Crystal	Space group	Case	Functional	two-pitch best-focus delta of the mask [nm]	Contrast for dense lines and spaces on the mask [%]
IrPdIn₂ intermetallic	P4/mmm	gap: HSE06	Meep, on r²SCAN	6.4	95.2